compound; space group; system; theory; remark; result
HfZr2; P6/mmm; -; r2SCAN meta-GGA; -; "Fermi-level density of states g(EF) in the presence of SOC 0.67 per eV per atom; atomization energy per atom with SOC 5.76 eV atom⁻¹"
SiS2 (silicon(IV) sulfide); -; two-dimensional structure, double layer, interlayer rotation 180°, S–S eclipsed across the interface; r²SCAN+D4; -; interlayer binding energy of the bilayer 0.155 J m⁻²
InxGa1−xP (x = 0.3125)/GaP1−xSbx (x = 0.4375) heterojunction grown on GaAs(001); -; -; HSE06 with spin–orbit coupling; -; "conduction band offset Ec(GaP0.5625Sb0.4375) − Ec(In0.3125Ga0.6875P) 0.093 eV; valence band offset Ev(In0.3125Ga0.6875P) − Ev(GaP0.5625Sb0.4375) -0.710 eV; calculated band gap of In0.3125Ga0.6875P 1.960 eV; calculated band gap of GaP0.5625Sb0.4375 1.343 eV"
Ba2ScAlSe5; Cmc2_1; -; r²SCAN+rVV10 and r²SCAN; -; averaged LO-phonon energy ELO 24 meV
AlB2-type YbSi2 (10-11) deposited on orthorhombic K2PtS2 (011); -; -; r²SCAN+rVV10 with HSE06 band edges; this method failed a lab check: a barrier's change between two metals on one substrate; "electron injection barrier 1.15 eV; hole injection barrier 1.25 eV"
Heusler Ru2MnGa; Fm-3m; -; revPBE; -; volume 13.6 Å³ per atom
LaFeRhP2; I-4m2; -; r2SCAN meta-GGA; metallic, and in good metals electrons carry most of the heat; "B/G 2.58; longitudinal sound velocity 4.75 km s⁻¹; transverse speed of sound 2.40 km s⁻¹; mean sound velocity vm 2.69 km s⁻¹; Debye temp. 310 K; κL,min 0.79 W/(m·K)"
NbVTe4; P-3m1; (1+1) SL; DFT-LDA; -; total magnetic moment per atom 0.11 μB per atom
Co3NiAl4; P4/mmm; -; r2SCAN meta-GGA; -; "real dielectric function ε1(633 nm) 0.00; imaginary dielectric function ε2(633 nm) 14"
euclase (BeAlSiO4(OH)); -; (001) face, top layer H, then half a plane of O, BeO (out of BeSiO2), half a plane of Al, SiO (out of BeSiO2), half a plane of O, O and H; r2SCAN meta-GGA; -; outward relaxation of surface H atoms relative to the slab center -0.34 Å
CdCON2H4Cl2; P-1; N vacancy; HSE06 hybrid DFT; further charges may be stable; "trap level Et − Ev (+/0) 4.43 eV; trap depth Ec − Et (+/0) 0.82 eV"
RuPd2Pt; P4mm; -; r2SCAN meta-GGA; metallic, and in good metals electrons carry most of the heat; "B/G 2.41; longitudinal sound velocity 5.03 km s⁻¹; transverse speed of sound 2.60 km s⁻¹; mean sound velocity vm 2.91 km s⁻¹; Debye temp. 354 K; κL,min 0.95 W/(m·K)"
Sr5InAl8; R-3m; -; r2SCAN meta-GGA; -; "colour parameter L* 80; a* -2; yellowness (b*) -3; colour coordinate C* (CIELAB) 4"
Sr2PdPt4Sn3; P-4m2; -; r2SCAN meta-GGA; -; "spectral extent of optical hyperbolicity 0.00 eV; mean ε2 over 800–2500 nm (interband only, no Drude term) 30"
C10H6S2; P-1; external pressure of 1 GPa; DFT-LDA; doubtful; hole effective mass (harmonic mean over directions) 2.923 m_e
Rb2NpBr4Cl2; C2/m; -; r²SCAN+rVV10; -; neptunium site moment 2.87 μB